Simulation summary

* Bi4Te2Se(11-20) slab (#166), d_slab = 6.6 Å: DFT-PBE (remark: doubtful: it includes the strain energy of another functional's geometry) surface energy σ 0.42 J m-2